DFT results

film of YB₂(101̄0) on PdGe(101); r²SCAN+rVV10; separation work: 2.79 J/m^2; d_min (film–substrate): 1.97 Å; work function of YB₂ minus that of PdGe: 0.211 eV